Crystal	Symmetry	Theory	Result
BaGa$_2$Te$_4$	P4/nbm, no. 125	r2SCAN+rVV10	electric field gradient V$_{zz}$ at Ba 3.39 ×10²¹ V/m²; Ba quadrupolar asymmetry parameter η$_Q$ 0.00; unsigned quadrupole coupling constant (QCC) of Ba 19.3 MHz; position of the highest-frequency peak in the barium NQR spectrum 9.67 MHz; electric field gradient V$_{zz}$ at Te -37.0 ×10²¹ V/m²; Te quadrupolar asymmetry parameter η$_Q$ 0.39
CdCl$_4$NaTl	P2$_1$/m, no. 11	r2SCAN+rVV10	electric field gradient V$_{zz}$ at Cd -4.71 ×10²¹ V/m²; Cd quadrupolar asymmetry parameter η$_Q$ 0.96
Sc2ZnSn2	P4/mbm	DFT-r2SCAN	electric field gradient V$_{zz}$ at Sc 1.96 ×10²¹ V/m²; Sc quadrupolar asymmetry parameter η$_Q$ 0.79; unsigned quadrupole coupling constant (QCC) of Sc 10.4 MHz; position of the highest-frequency peak in the scandium NQR spectrum 2.09 MHz; electric field gradient V$_{zz}$ at Zn -0.15 ×10²¹ V/m²; Zn quadrupolar asymmetry parameter η$_Q$ 0.00
AuZn$_4$	I4/m, no. 87	DFT-r2SCAN	electric field gradient V$_{zz}$ at Zn -1.15 ×10²¹ V/m²; Zn quadrupolar asymmetry parameter η$_Q$ 0.95; unsigned quadrupole coupling constant (QCC) of Zn 3.40 MHz; position of the highest-frequency peak in the zinc NQR spectrum 0.907 MHz
AgCuLa$_2$	Amm2, no. 38	DFT-r2SCAN	electric field gradient V$_{zz}$ at Cu -3.68 ×10²¹ V/m²; Cu quadrupolar asymmetry parameter η$_Q$ 0.48; unsigned quadrupole coupling constant (QCC) of Cu 19.6 MHz; position of the highest-frequency peak in the copper NQR spectrum 10.1 MHz; electric field gradient V$_{zz}$ at Ag -9.01 ×10²¹ V/m²; Ag quadrupolar asymmetry parameter η$_Q$ 0.55
Al$_2$CrIr$_2$NiTi$_2$	P$\bar{4}$m2, no. 115	DFT-r2SCAN	electric field gradient V$_{zz}$ at Ti -0.09 ×10²¹ V/m²; unsigned quadrupole coupling constant (QCC) of Ti 0.521 MHz; position of the highest-frequency peak in the titanium NQR spectrum 0.111 MHz; electric field gradient V$_{zz}$ at Cr 0.43 ×10²¹ V/m²; Cr quadrupolar asymmetry parameter η$_Q$ 0.00
Ag$_4$GaLa$_5$	P4/mmm, no. 123	DFT-r2SCAN	electric field gradient V$_{zz}$ at Ga -4.10 ×10²¹ V/m²; Ga quadrupolar asymmetry parameter η$_Q$ 0.00; unsigned quadrupole coupling constant (QCC) of Ga 17.0 MHz; position of the highest-frequency peak in the gallium NQR spectrum 8.48 MHz
AlCoGaO$_4$	P4$_1$22, no. 91	r2SCAN+U	electric field gradient V$_{zz}$ at Co 0.21 ×10²¹ V/m²; Co quadrupolar asymmetry parameter η$_Q$ 0.58; unsigned quadrupole coupling constant (QCC) of Co 2.12 MHz; position of the highest-frequency peak in the cobalt NQR spectrum 0.439 MHz; electric field gradient V$_{zz}$ at Ga -2.91 ×10²¹ V/m²; Ga quadrupolar asymmetry parameter η$_Q$ 0.11
ZrPdGa	P-6m2	DFT-r2SCAN	electric field gradient V$_{zz}$ at Pd 10.0 ×10²¹ V/m²; unsigned quadrupole coupling constant (QCC) of Pd 160 MHz; position of the highest-frequency peak in the palladium NQR spectrum 48.0 MHz; electric field gradient V$_{zz}$ at Ga 10.8 ×10²¹ V/m²
As$_2$MgNi$_7$	I4/mmm, no. 139	DFT-r2SCAN	electric field gradient V$_{zz}$ at Mg -0.15 ×10²¹ V/m²; Mg quadrupolar asymmetry parameter η$_Q$ 0.00; unsigned quadrupole coupling constant (QCC) of Mg 0.733 MHz; position of the highest-frequency peak in the magnesium NQR spectrum 0.220 MHz; electric field gradient V$_{zz}$ at As 1.29 ×10²¹ V/m²; As quadrupolar asymmetry parameter η$_Q$ 0.00
CoO$_6$RaTe	C2, no. 5	r2SCAN+U	electric field gradient V$_{zz}$ at Ra -41.1 ×10²¹ V/m²; Ra quadrupolar asymmetry parameter η$_Q$ 0.04; electric field gradient V$_{zz}$ at Co -13.2 ×10²¹ V/m²; Co quadrupolar asymmetry parameter η$_Q$ 0.54; unsigned quadrupole coupling constant (QCC) of Co 134 MHz; position of the highest-frequency peak in the cobalt NQR spectrum 27.9 MHz
TlCu6O8Br	Fm-3m	DFT-r2SCAN	electric field gradient V$_{zz}$ at Tl 3.05 ×10²¹ V/m²; Tl quadrupolar asymmetry parameter η$_Q$ 0.14; electric field gradient V$_{zz}$ at Cu -6.90 ×10²¹ V/m²; Cu quadrupolar asymmetry parameter η$_Q$ 0.20; unsigned quadrupole coupling constant (QCC) of Cu 36.7 MHz; position of the highest-frequency peak in the copper NQR spectrum 18.5 MHz